First-principles data

Within MACE-MPA-0 (machine-learned potential), InSe (space group I4/mcm, no. 140) is found to have a unit cell volume (16 atoms) of 468.9 Å³. MoYN3 (space group C2/c, no. 15) was studied in r²SCAN+rVV10, where its unit cell volume (40 atoms) equals 574.8 Å³. β-brass (ZnCu) (space group Pm-3m, no. 221) was studied in DFT-LDA, where its unit cell volume equals 23.86 Å³ and its number of formula units Z equals 1. HgZn2Co3Zr3 (space group Amm2, no. 38) was studied in SevenNet-l3i5 (machine-learned potential), where its unit cell volume equals 586.4 Å³ and its number of formula units Z equals 4. MoW2Ta (space group P4mm, no. 99) was studied in r²SCAN+D3(BJ)-ATM, where its unit cell volume equals 64.67 Å³ and its number of atoms in the cell equals 4. GeCl2 (space group C2/c, no. 15) was studied in rev-vdW-DF2, where its unit cell volume (Z = 4) equals 336.1 Å³. Within PET-MAD-S 1.6 (machine-learned potential), layered MoLiO2 (space group R-3m, no. 166) is found to have a unit cell volume (hexagonal axes) of 107.0 Å³ and a number of atoms in the cell of 12. Within BLYP, Au2Nb3 (space group I4/mmm, no. 139) is found to have a unit cell volume (10 atoms) of 188.0 Å³ and a volume per atom of 18.80 Å³. Within HISS+SOC, AlSc2K3Sb3H3 (space group R3, no. 146) is found to have a unit cell volume (hexagonal axes) of 1025 Å³ and a number of atoms in the cell of 36. Within MACE-MPA-0 (machine-learned potential), NaZr2PTe2 (space group R-3m) is found to have a unit cell volume (hexagonal axes, Z = 3) of 436.5 Å³ and a volume per atom of 24.25 Å³. Al3InCd2O8 (space group R-3m, no. 166) was studied in DFT-LDA, where its unit cell volume (hexagonal axes, 42 atoms) equals 463.0 Å³. Within r²SCAN+rVV10, Sn3Se4 (space group C2/m) is found to have a unit cell volume (14 atoms) of 384.5 Å³. Within r²SCAN, Ga6PdMg (space group C2/m, no. 12) is found to have a unit cell volume of 285.1 Å³ and a number of formula units Z of 2. In3Al2GaZn3O12 (space group Cm) was studied in MACE-MPA-0 (machine-learned potential), where its unit cell volume equals 496.3 Å³ and its number of atoms in the cell equals 42. Within r²SCAN+U, NiMgO3 (space group Pnma, no. 62) is found to have a unit cell volume of 175.4 Å³, a number of formula units Z of 4 and a volume per atom of 8.770 Å³. CuPtRhTa (space group F-43m, no. 216) was studied in PET-OMat-S (machine-learned potential), where its unit cell volume (16 atoms) equals 240.1 Å³.